Computed values

[HLE17] Mg4Sc6HfZr [I4/mmm], +1% biaxial strain in the (001) plane: calculated band gap = 0.00 eV
[DFT-HSE06] UInBr5 [C2/c]: calculated band gap = 2.63 eV
[DFT-HSE06] Pd3La3Ge [Imm2], (010) surface, t_film = 10.8 Å: calculated band gap = 0.00 eV
[GW (G0W0@r2SCAN)] Dy9Nd6H4O15F11 [Cm], start: r²SCAN (remark: 4f levels left out): calculated band gap = 6.40 eV